Calculated properties

## As1 B1 Nb3 (No. 63)
r²SCAN results
remark: metallic, and in good metals electrons carry most of the heat
K/G: 2.09
longitudinal wave velocity: 6.40 km s⁻¹
transverse elastic wave velocity v$_t$: 3.46 km s⁻¹
v$_m$: 3.86 km s⁻¹
Θ$_D$: 464 K
amorphous limit of the lattice thermal conductivity: 1.2 W/(m K)